First-principles data

crystal	space group	case	method	remark	result
BaCaBiTaO6	Cm	-	hybrid DFT (HSE06)	-	theoretical smallest direct gap 4.055 eV
Cr₅GeB₂	I4/mcm	-	DFT (PBEsol)	-	volume 10.1 Å³ per atom
La₅Os₂O₁₂	C2/m	-	DFT (r2SCAN)	-	volume 15.2 Å³ per atom
YSi₂TaO₈	I4̄	-	PET-OMAD-S (machine-learned potential)	-	volume 9.9 Å³ per atom
cubic Sc2O3	Ia-3	interstitial O, in the growth that favours it most	r2SCAN with HSE06 band edges	-	formation energy with Fermi level at valence band top (charge 0) 2.52 eV; formation energy with Fermi level at valence band top (charge -1) 4.95 eV; formation energy with Fermi level at valence band top (charge -2) 6.63 eV
Cu₂ZnGeSe₂S₂	Pmn2₁	Mg replacing Cu, in the growth that favours it most	r2SCAN with HSE06 band edges	further charges may be stable	formation energy with Fermi level at valence band top (charge +1) 0.06 eV; formation energy with Fermi level at valence band top (charge 0) 1.50 eV
K₂UNp₂Se₆	C2/m	-	r2SCAN+rVV10	-	energy above hull 11 meV/atom; cohesive energy 4.80 eV/atom; density 5.89 g/cm³; formation energy with spin-orbit coupling -1.684 eV/atom
Hf₃AlO	Cmcm	-	Meep, on r2SCAN	-	wire-grid extinction ratio at 365 nm 26.9 dB; wire-grid transmittance at 365 nm 65 %
Nb₄MoSi₃	C2/c	neutral missing Mo atom, 32-atom cell	DFT (PBEsol)	-	density of states within about 0.4 eV of the Fermi level 0.610 states/eV per atom
LaNi₄Pd	Cmmm	-	DFT (r2SCAN)	-	nearest neighbours (Ni–Ni) 2.41 Å; nearest neighbours (Ni–Pd) 2.60 Å; nearest neighbours (La–Ni) 2.86 Å
ramsdellite manganese(IV) oxide	Pnma	-	r2SCAN+U	-	elastic constant (C44) 74.9 GPa; elastic constant (C55) 87.3 GPa; elastic constant (C66) 148 GPa
MoP	P-6m2	+1% biaxial strain in the (11-20) plane	HISS	-	density of states within about 0.2 eV of the Fermi level 0.271 states/eV per atom; mean Fermi velocity 8.266 10⁵ m/s; energy relative to the unstrained cell 4.993 meV/atom; mean in-plane stress, positive in tension 5.666 GPa
YCrAl₅	P4/mmm	-	DFT (r2SCAN)	-	reflectance (450 nm) 52 %; reflectance (550 nm) 51 %; reflectance (633 nm) 52 %; reflectance (650 nm) 53 %
TaFeAs	P6̄2m	-	DFT (r2SCAN)	doubtful: it relaxed to a cell whose proportions differ from the given one's by over 8%	formation energy -0.25 eV per atom
Bi(TeO₃)F	P2₁/m	-	r2SCAN shifted to the HSE06 gap+SOC	-	refractive index at 589 nm (along a) 1.88; refractive index at 589 nm (along c) 2.06; refractive index at 589 nm (along b) 2.10
Bi₄GeS₇	Cm	-	HSE06+SOC	-	undoped Seebeck coefficient (third, 300 K) -179 μV/K; undoped Seebeck coefficient (third, 600 K) 51 μV/K; undoped Seebeck coefficient (third, 900 K) 91 μV/K